First-principles data

AlSiTe3 in No. 162
functional: r2SCAN+SOC
remark: The undoped crystal's own electrons and holes change the coefficient by 10 μV/K or more up to 10¹⁸ per cm³ at 900 K, and the second set's often at heavier doping and lower temperature too. Those values hang on the gap, and on giving electrons and holes the same relaxation time. r2SCAN usually makes a gap too narrow. HSE06 gives these bands a gap of 1.47 eV
600 K thermoelectric power (TEP) without doping: -256 uV/K
900 K thermoelectric power (TEP) without doping: -308 uV/K

RhZrP in No. 62
functional: r2SCAN+SOC
remark: The undoped crystal's own electrons and holes change the coefficient by 10 μV/K or more up to 10²¹ per cm³ at 300 K, up to 10²¹ at 600 K and up to 10²¹ at 900 K, and the second set's often at heavier doping and lower temperature too. Those values, of which some even have their sign reversed, hang on the overlap, and on giving electrons and holes the same relaxation time. r2SCAN can close a real gap. HSE06 gives these bands no gap
intrinsic S_aa(300 K): 25 uV/K
intrinsic S_aa(600 K): 9 uV/K
intrinsic S_aa(900 K): 4 uV/K
thermoelectric power of the undoped crystal parallel to the b axis at room temperature: 37 uV/K
thermoelectric power of the undoped crystal parallel to the b axis at 600 K: 7 uV/K
thermoelectric power of the undoped crystal parallel to the b axis at 900 K: -9 uV/K

Ba4BiSbO in I4mm
functional: r2SCAN+SOC
remark: The undoped crystal's own electrons and holes change the coefficient by 10 μV/K or more up to 10¹⁹ per cm³ at 900 K, and the second set's often at heavier doping and lower temperature too. Those values hang on the gap, and on giving electrons and holes the same relaxation time. r2SCAN usually makes a gap too narrow. HSE06 gives these bands a gap of 0.70 eV
intrinsic S_aa(300 K): 21 uV/K
intrinsic S_aa(900 K): -18 uV/K
undoped thermopower at room temperature with ∇T along c: -400 uV/K
undoped thermopower at 600 K with ∇T along c: -333 uV/K
undoped thermopower at 900 K with ∇T along c: -289 uV/K

In2Te5 in No. 87
functional: r2SCAN+SOC
remark: The undoped crystal's own electrons and holes change the coefficient by 10 μV/K or more up to 10¹⁸ per cm³ at 900 K, and the second set's often at heavier doping and lower temperature too. Those values hang on the gap, and on giving electrons and holes the same relaxation time. r2SCAN usually makes a gap too narrow. HSE06 gives these bands a gap of 1.45 eV
600 K thermoelectric power (TEP) without doping: -290 uV/K
900 K thermoelectric power (TEP) without doping: -247 uV/K